First-principles data

According to r²SCAN+rVV10, Y2GaP3 (P3m1) has a net moment of 0.00 μB/formula unit.
At the PBEsol level, rhombohedral HfO6SrTi2 (R32) (remark: another spin order may be lower) shows a total spin moment of 1.09 μB per formula unit.
At the r2SCAN level, trigonal Ge3Sc4Ti (P-31m) shows a net magnetic moment of 0.00 μB per formula unit.
At the r2SCAN level, orthorhombic MnPt5 (Cmmm) shows a net magnetic moment of 5.25 μB/formula unit.